C12H8N4S2 in No. 14
functional: G0W0 with the Bethe-Salpeter equation (from r2SCAN)
remark: estimated for the indirect exciton, with the direct one at 1.52 eV
calculated E_g^opt (G0W0+BSE): 1.34 eV

Ba1 Ga1 Nd1 O4 in No. 107
functional: G0W0 with the Bethe-Salpeter equation (from r2SCAN)
remark: estimated for the indirect exciton, with the direct one at 5.08 eV; 4f levels left out
calculated E_g^opt (G0W0+BSE): 4.86 eV